Calculated properties

Task: estimate the PBEsol+SOC result for TaTe3 (space group Cmcm).
Answer: relative increase in electrical resistivity with temperature at 300 K 0.35 % per K, electrical resistivity at 77 K 10 micro-ohm cm, 300 K resistivity of a 8 nm line along the most conductive of the three axes 34 micro-ohm cm, current-weighted electron mean free path at 300 K 5.7 nm, transport relaxation time τtr (Drude model, 300 K) 11 fs and electronic thermal conductivity from the Wiedemann–Franz law at 300 K 14 W/m·K